DFT results

AM05 predicts that W2CoNiSi2 (R-3m) has a N(E) within ~0.2 eV of E<sub>F</sub> of 0.752 states/eV per atom.
r²SCAN+rVV10 predicts that MgCd2Sb2 (P-3m1) (on the lattice of MgCd2As2) has a N(E) within ~0.2 eV of E<sub>F</sub> of 0.136 states/eV per atom.
optB88-vdW predicts that CaLaAu<sub>4</sub> (Imm2, No. 44) has a N(E) within ~0.2 eV of E<sub>F</sub> of 0.570 states/eV per atom.
rev-vdW-DF2 predicts that YAgSi (P6<sub>3</sub>/mmc, No. 194) has a N(E) within ~0.2 eV of E<sub>F</sub> of 0.321 states/eV per atom.
PBEsol gives MnNi<sub>3</sub>S<sub>4</sub> (P-43m, No. 215) a N(E) within ~0.2 eV of E<sub>F</sub> of 0.515 states/eV per atom, a VRH shear modulus G of 32.41 GPa, a Hill Young's modulus E<sub>H</sub> of 85.02 GPa, an elastic stiffness c11 of 148.1 GPa, an elastic stiffness c12 of 38.84 GPa and an elastic stiffness c44 of 22.53 GPa.
v2-sregTM gives TiMoMn<sub>4</sub> (F-43m, No. 216) (+1.6% biaxial (001) strain at constant perpendicular cell length) (remark: doubtful: the average over energy may be far from the value at the Fermi level itself, and can even change the other way) a N(E) within ~0.2 eV of E<sub>F</sub> of 1.576 states/eV per atom.
In the lab, unstrained Pd (Fm-3m) shows a plasma energy of 6.5 eV (crystalline, Drude range up to 0.16 eV, damping 0.16 eV, optical), a plasma energy of 5.67 eV (from infrared Drude fit, optical) and a plasma energy of 5.5 eV. optB88-vdW gives palladium (Pd) (-0.8% uniaxial deformation along [111]) a N(E) within ~0.2 eV of E<sub>F</sub> of 2.297 states/eV per atom, a ⟨v<sub>F</sub>⟩ of 2.799 10⁵ m/s, an intraband plasma frequency ω<sub>p</sub> (isotropic average) of 7.112 eV, an in-plane Drude plasma frequency of 7.027 eV, an unscreened plasma frequency along c of 7.280 eV and a directionally averaged resistivity–mean free path product of 4.354 10⁻¹⁶ Ω m².
PBEsol gives SrNiMnGe2 (I-4m2) (-1.5% biaxial strain in the (110) plane) a N(E) within ~0.2 eV of E<sub>F</sub> of 0.674 states/eV per atom, a spin polarization ratio near the Fermi energy of 9.51 %, a max. atomic spin moment m<sub>s</sub> of 2.676 μB, a strain energy E<sub>s</sub> of 3.310 meV atom⁻¹ and an average in-plane stress (tensile positive) of -1.943 GPa.
HSE12s+SOC gives SrCaAg2Ga2 (P-3m1) a N(E) within ~0.2 eV of E<sub>F</sub> of 0.542 states/eV per atom.
SCAN+rVV10 predicts that PtPd (Pmmn) has a N(E) within ~0.2 eV of E<sub>F</sub> of 1.728 states/eV per atom and a ⟨v<sub>F</sub>⟩ of 2.914 10⁵ m/s.
PBEsol predicts that HfMo2Si2C5 (R3m) (remark: doubtful: the average over energy may be far from the value at the Fermi level itself, and can even change the other way) has a N(E) within ~0.2 eV of E<sub>F</sub> of 0.386 states/eV per atom.
r²SCAN+SOC gives Ge<sub>4</sub>Sn (R3m, No. 160) a N(E) within ~0.2 eV of E<sub>F</sub> of 0.028 states/eV per atom.
TM gives ScGeSbTe<sub>4</sub> (R3m, No. 160) (under biaxial strain of -1.5% in the (0001) plane) a N(E) within ~0.2 eV of E<sub>F</sub> of 0.126 states/eV per atom.
HSE06+D3(BJ) predicts that As<sub>5</sub>P<sub>3</sub> (P3m1, No. 156) (+1% uniaxial deformation along [11-20]) has a N(E) within ~0.2 eV of E<sub>F</sub> of 0.124 states/eV per atom, a strain energy E<sub>s</sub> of 0.933 meV atom⁻¹ and a tension-positive uniaxial stress of 1.421 GPa.
LDA predicts that FeV<sub>2</sub>S<sub>6</sub> (C2/m, No. 12) (remark: doubtful) has a N(E) within ~0.2 eV of E<sub>F</sub> of 0.425 states/eV per atom.
vdW-DF3-opt2 predicts that TiHfTaSe6 (P3m1) has a N(E) within ~0.2 eV of E<sub>F</sub> of 0.379 states/eV per atom.
HSE12 gives MgTiAg<sub>4</sub> (Cmmm, No. 65) (-0.75% uniaxial deformation along [100]) a N(E) within ~0.2 eV of E<sub>F</sub> of 0.274 states/eV per atom, a strain energy E<sub>s</sub> of 0.538 meV atom⁻¹ and a tension-positive uniaxial stress of -1.280 GPa.
PBEsol gives a (110)-oriented slab of RuPdGa<sub>2</sub> (approx. thickness 9 Å, Sn instead of the outermost Ga) a N(E) within ~0.2 eV of E<sub>F</sub> of 0.447 states/eV per atom.
GW (G0W0 from PBE) predicts that MgCa (Pm-3m, No. 221) has a N(E) within ~0.2 eV of E<sub>F</sub> of 0.819 states/eV per atom.
PBEsol gives TaNb<sub>6</sub> (I4/mmm, No. 139) (under biaxial strain of +2.4% in the (001) plane) a N(E) within ~0.2 eV of E<sub>F</sub> of 1.513 states/eV per atom and an average in-plane stress (tensile positive) of 4.606 GPa.
BEEF-vdW gives ZnSnTe<sub>2</sub> (R-3m, No. 166) a N(E) within ~0.2 eV of E<sub>F</sub> of 0.200 states/eV per atom.
PBEsol predicts that ScHfRuCo (F-43m) has a N(E) within ~0.2 eV of E<sub>F</sub> of 0.422 states/eV per atom, a ⟨v<sub>F</sub>⟩ of 3.809 10⁵ m/s, a VRH shear modulus G of 77.48 GPa, a Hill Young's modulus E<sub>H</sub> of 202.1 GPa, an elastic stiffness c11 of 294.8 GPa and an elastic stiffness c12 of 110.8 GPa.
PBEsol gives Ta<sub>2</sub>WTi<sub>3</sub> (Amm2, No. 38) a N(E) within ~0.2 eV of E<sub>F</sub> of 1.373 states/eV per atom, a VRH shear modulus G of 57.08 GPa, a Hill Young's modulus E<sub>H</sub> of 153.4 GPa, an intraband plasma frequency ω<sub>p</sub> (isotropic average) of 5.036 eV, a directionally averaged resistivity–mean free path product of 7.252 10⁻¹⁶ Ω m² and a Poisson's ratio ν<sub>H</sub> in the Hill approximation of 0.343.
AM05 gives a (101)-oriented slab of MnFe<sub>2</sub>Al<sub>3</sub> (~8 Å slab cut parallel to {310} of the cubic parent structure, with In occupying the outermost Al sites) a N(E) within ~0.2 eV of E<sub>F</sub> of 1.098 states/eV per atom, a spin polarization ratio near the Fermi energy of -53.61 % and a max. atomic spin moment m<sub>s</sub> of 2.742 μB.